| Formula | Space group | Method | Upper edge divided by lower edge of the lowest-frequency gap in the r2SCAN phonon spectrum (set to 1 without a gap) | Zero-point energy (r2SCAN) [meV per atom] | vib. entropy (298 K, r2SCAN) [J/(mol K)] | experimental value |
|---|---|---|---|---|---|---|
| stannite Cu<sub>2</sub>HgSnSe<sub>4</sub> | - | r2SCAN, harmonic | 1.14 | 23.7 | 335.2 | - |
| cubic Ag<sub>6</sub>MnTaSe<sub>8</sub> | F-43m | r2SCAN, harmonic | 1.24 | 23.6 | 696 | - |
| Sc2SiTe | R-3m | r2SCAN+rVV10, harmonic | 1.08 | 35.5 | 121.6 | - |
| D023 HfAl<sub>3</sub> | - | r2SCAN, harmonic | 1 | 43.3 | 102.0 | - |
| tetragonal Hf<sub>2</sub>Nb<sub>2</sub>Fe<sub>4</sub>Ge<sub>3</sub>Si<sub>4</sub> | I4/mmm | r2SCAN, harmonic | 1.2 | 41.9 | 398 | - |
| monoclinic Al1 Cu16 Ge7 Pr1 S32 Zn7 | Cm, no. 8 | r2SCAN, harmonic | 1.11 | 39.1 | 1946 | - |
| tetragonal MgZnS<sub>2</sub> | P-4m2 | r2SCAN, harmonic | 1.06 | 43.0 | 109.2 | - |
| orthorhombic Zn<sub>3</sub>BeTe<sub>4</sub> | Pmn2<sub>1</sub> | r2SCAN+rVV10, harmonic | 1.16 | 30.7 | 296.0 | - |
| SnAs2O7 | C2 | r2SCAN, harmonic | 1.03 | 77.9 | 189 | - |
| trigonal MoAlSi | P3<sub>2</sub>12 | r2SCAN, harmonic | 1 | 51.0 | 63.9 | - |
| monoclinic K<sub>2</sub>CdSnO<sub>4</sub> | C2 | r2SCAN, harmonic | 1.14 | 48.0 | 236.8 | - |
| CdI2-type SiS<sub>2</sub> | - | r2SCAN+rVV10, harmonic | 1 | 56.5 | 59.7 | SiS2 (Ibam): standard entropy = 80 J/(mol K) |